r²SCAN gives orthorhombic ScTeO3F (Pnna) (at 600 K) a frequency at 50% cumulative lattice thermal conductivity for 100 nm grains of 76 cm-1 and a frequency at 90% cumulative lattice thermal conductivity for 100 nm grains of 373 cm-1. r2SCAN+rVV10 gives tetragonal MgYbRb2Sb2 (P-4m2) an absolute value of the nuclear quadrupole coupling constant of magnesium of 3.72 MHz, a highest Mg NQR frequency of 1.12 MHz, an antimony electric field gradient (Vzz) of -17.6 ×10²¹ V/m², a Sb quadrupolar asymmetry parameter ηQ of 0.67, an absolute value of the nuclear quadrupole coupling constant of antimony of 231 MHz and a highest Sb NQR frequency of 64.5 MHz. r2SCAN+rVV10 predicts that amorphous Sn63Zn20Al17 oxide (remark: a learned potential made the glass; this method failed its lab check; its conductivities tend to be low) has an Allen-Feldman thermal conductivity at room temperature of 0.821 W/mK and a thermal diffusivity D at room temperature of 0.326 mm²/s. r2SCAN+rVV10 gives a-Si0.818N0.182:H (34 at.% H, density 2.168 g/cm³) (remark: a learned potential made the glass; this method failed its lab check; its conductivities tend to be low) an Allen-Feldman thermal conductivity at 100 K of 0.344 W/mK, an Allen-Feldman thermal conductivity at 150 K of 0.450 W/mK, an Allen-Feldman thermal conductivity at 200 K of 0.516 W/mK, an Allen-Feldman thermal conductivity at 250 K of 0.560 W/mK, an Allen-Feldman thermal conductivity at 400 K of 0.627 W/mK and an Allen-Feldman thermal conductivity at 500 K of 0.647 W/mK. HSE06 predicts that Rb4ThO4 (C2/m) has a calculated direct gap Eg^dir of 2.54 eV, a calculated band gap including spin-orbit coupling of 2.19 eV and a calculated Eg^dir (with SOC) of 2.41 eV. r2SCAN+rVV10 gives monoclinic HgTlKCl4 (P21/m) a potassium electric field gradient (Vzz) of -1.02 ×10²¹ V/m², a K quadrupolar asymmetry parameter ηQ of 0.73, an absolute value of the nuclear quadrupole coupling constant of potassium of 1.49 MHz, a highest K NQR frequency of 0.806 MHz, a thallium electric field gradient (Vzz) of -4.97 ×10²¹ V/m² and a Tl quadrupolar asymmetry parameter ηQ of 0.88. r²SCAN gives Li8PtS6 (R-3) a volume of 15.6 A^3/atom. r²SCAN gives Mg2AlAsN4 (Pmn21) a formation energy from the elements of -0.88 eV per atom. HSE12s predicts that Hf2CrAuC (P4/mmm) (at 4 GPa) has a lowest optical-branch frequency at the BZ center (negative for an imaginary mode) of 93.05 cm-1. r²SCAN gives the triclinic Li4TeO5(1-13) surface (P-1) (terminated by Li4TeO5 over Li4TeO5, from the bulk band edges) an E_vac − E_CBM of 2.89 eV. r²SCAN predicts that SrTi(PO4)2 (C2/m) has a Ti 3d electron count per atom (filled states) of 1.9, an occupied Ti 3d band center relative to the valence band maximum of -3.94 eV, a P 3p electron count per atom (filled states) of 1.0, an occupied P 3p band center relative to the valence band maximum of -4.96 eV, an O 2p electron count per atom (filled states) of 5.0 and an occupied O 2p band center relative to the valence band maximum of -2.73 eV. r²SCAN gives tetragonal Zn3Pt4V (P4/mmm) an elastic constant C11 of 348 GPa, an elastic constant C12 of 92.3 GPa, an elastic constant C13 of 165 GPa, an elastic constant C33 of 262 GPa, an elastic constant C44 of 95.2 GPa and an elastic constant C66 of 64.8 GPa. r²SCAN gives orthorhombic AuK2RbO2 (Pnnm) a hole effective mass along the a axis of 12 m_0, a m*h,∥c of 13 m_0 and a hole effective mass along b of 16 m_0. r²SCAN predicts that Mg_Al in tetragonal zinc aluminum selenide (I-42m) (1 in 10) has an a of 5.458 Å, a lattice parameter c of 11.38 Å, a doped-site bond distance d_avg, averaged over the 4 nearest neighbours of 2.557 Å and a volumetric strain based on volume per atom of 0.976 %. r²SCAN predicts that orthorhombic AlZr2Hf3 (Cmmm) has a bulk modulus K of 104 GPa. r2SCAN with spin–orbit coupling gives hole-type charge carriers in monoclinic Ga2Cu2TeS3 (C2) (remark: The undoped crystal's own electrons and holes change the coefficient by 10 μV/K or more up to 10¹⁸ per cm³ at 900 K, and the second set's often at heavier doping and lower temperature too. Those values hang on the gap, and on giving electrons and holes the same relaxation time. r2SCAN usually makes a gap too narrow. HSE06 gives these bands a gap of 1.74 eV) a thermoelectric power (TEP) at 900 K with doping of 1e+18 per cubic centimetre of 651 μV/K, a thermoelectric power (TEP) at 900 K with doping of 1e+19 per cubic centimetre of 536 μV/K, a thermoelectric power (TEP) at 900 K with doping of 1e+20 per cubic centimetre of 344 μV/K and a thermoelectric power (TEP) at 900 K with doping of 1e+21 per cubic centimetre of 176 μV/K.